Calculated properties

Task: estimate the r²SCAN with HSE06's shift result for amorphous As30Ge15Sb13Te42 (remark: a learned potential made the glass; this method failed a lab check: Tauc gap, between like materials).
Answer: calculated Tauc band gap 0.543 eV

Q: What does DFT-r2SCAN give for ordered BeSnAs1.5P0.5 (C2, #5)?
A: The lattice vibrational free energy at 50 K is 47 meV atom⁻¹, the lattice vibrational free energy at 100 K is 44 meV atom⁻¹, the lattice vibrational free energy at 200 K is 29 meV atom⁻¹, the lattice vibrational free energy at 600 K is -107 meV atom⁻¹ and the lattice vibrational free energy at 1000 K is -314 meV atom⁻¹.

Task: estimate the DFT-r2SCAN result for Ca3AlP3 (Pnma, #62).
Answer: E_f -1.3 eV per atom

Q: What does TPSS give for Ta5Cr2 (R-3m, #166)?
A: The near-Fermi-level density of states (DOS, window half-width ≈ 0.2 eV) is 1.063 states/eV per atom.